AM05 predicts that alpha-quartz O2Si in P3_221, #154 has a volume of the conventional unit cell of 119.2 Å³ and a number of atoms in the cell of 9.
rev-vdW-DF2 gives NbSe2Te2Zr in Cm, #8 a volume of the conventional unit cell of 305.9 Å³ and a number of formula units Z of 2.
r2SCAN+U predicts that Cu2O3 in R-3c, #167 has a volume of the conventional unit cell (hexagonal axes, Z = 6) of 282.6 Å³.
PET-OMat-S (machine-learned potential) gives Se2Si in P3_221, #154 a volume of the conventional unit cell of 238.6 Å³ and a number of atoms in the cell of 9.
r2SCAN gives AgAs24Co23Rh24 in Pm, #6 a volume of the conventional unit cell (Z = 1) of 940.3 Å³ and a volume per atom of 13.06 Å³.
vdW-DF-cx gives Ru2MnGe in Fm-3m a volume of the conventional unit cell of 209.6 Å³ and a number of formula units Z of 4.
r2SCAN+rVV10 predicts that Mo12NbO48SbZr4 in P31m, #157 has a volume of the conventional unit cell (Z = 1) of 994.6 Å³.
MACE-MPA-0 (machine-learned potential) gives AlCoLa2O6 in P4/mmm, #123 a volume of the conventional unit cell of 113.2 Å³ and a number of atoms in the cell of 10.
PBEsol predicts that AgLaO3 in Ama2, #40 has a volume of the conventional unit cell (Z = 4) of 293.6 Å³.
r2SCAN predicts that I6InK2Tl in R3, #146 has a volume of the conventional unit cell (hexagonal axes) of 1371 Å³, a number of atoms in the cell of 30 and a volume per atom of 45.71 Å³.
PBE predicts that rock-salt YSe in Fm-3m has a volume of the conventional unit cell of 191.8 Å³, a number of formula units Z of 4 and a volume per atom of 23.98 Å³.
PBEsol predicts that Co2O6Sr3 in I4/mmm, #139 has a volume of the conventional unit cell (22 atoms) of 279.6 Å³ and a volume per atom of 12.71 Å³.
HSE06+D3(BJ) gives CS2 in P4_2/mnm, #136 a volume of the conventional unit cell (6 atoms) of 158.1 Å³.
r2SCAN gives CsLiBe2As2 in P-3m1 a volume of the conventional unit cell of 123.8 Å³ and a number of atoms in the cell of 6.
PET-OMat-S (machine-learned potential) predicts that SnS3 in P4/mmm has a volume of the conventional unit cell of 83.65 Å³, a number of atoms in the cell of 4 and a volume per atom of 20.91 Å³.
PBE gives Cd3SSe2 in Cc a volume of the conventional unit cell (Z = 4) of 685.1 Å³.
r2SCAN+D3(BJ) gives BiGaSb2Te6 in Cm, #8 a volume of the conventional unit cell of 660.3 Å³ and a number of formula units Z of 2.
r2SCAN+rVV10 predicts that CdI6K2Pb in R3, #146 has a volume of the conventional unit cell (hexagonal axes) of 1268 Å³ and a number of formula units Z of 3.
PBEsol+D3 gives Be2Mg2STe3 in P-4m2, #115 a volume of the conventional unit cell of 194.0 Å³, a number of formula units Z of 1 and a volume per atom of 24.24 Å³.
PET-MAD-S 1.6 (machine-learned potential) predicts that AsAuCs2F6 in Fm-3m, #225 has a volume of the conventional unit cell of 747.2 Å³ and a number of atoms in the cell of 40.
r2SCAN gives Li2MgSnSe4 in I-4 a volume of the conventional unit cell of 413.4 Å³, a number of atoms in the cell of 16 and a volume per atom of 25.83 Å³.
PBEsol+SOC gives Br2ClCs3 in P-3m1, #164 a volume of the conventional unit cell of 267.6 Å³ and a number of atoms in the cell of 6.
r2SCAN predicts that Ca2Se4Ti in P2_1, #4 has a volume of the conventional unit cell of 371.6 Å³ and a number of atoms in the cell of 14.
r2SCAN gives IrZn2 in P4/mmm, #123 a volume of the conventional unit cell of 50.16 Å³ and a number of formula units Z of 1.
PBEsol predicts that FNZr in F-43m, #216 has a volume of the conventional unit cell of 136.9 Å³, a number of atoms in the cell of 12 and a volume per atom of 11.40 Å³.
HSE06 predicts that Cd3Mg3Sn2Zn4 in I4/mmm, #139 has a volume of the conventional unit cell of 489.8 Å³ and a number of formula units Z of 2.
r2SCANh gives La7B2N9 in P3 a volume of the conventional unit cell (Z = 1) of 290.2 Å³.
HSE06 predicts that Al3AsInP3 in P3m1, #156 has a volume of the conventional unit cell of 178.7 Å³ and a number of atoms in the cell of 8.
SevenNet-l3i5 (machine-learned potential) predicts that CaHHgP in P6_3mc, #186 has a volume of the conventional unit cell (Z = 2) of 152.1 Å³.
SevenNet-l3i5 (machine-learned potential) predicts that Co3Pd5Ti in Imm2, #44 has a volume of the conventional unit cell of 252.2 Å³, a number of atoms in the cell of 18 and a volume per atom of 14.01 Å³.
optB88-vdW predicts that MgZn5O6 in P31m has a volume of the conventional unit cell (Z = 1) of 145.9 Å³.
MACE-MPA-0 (machine-learned potential) gives GeO6Si2 in C222, #21 a volume of the conventional unit cell of 267.0 Å³, a number of atoms in the cell of 18 and a volume per atom of 14.83 Å³.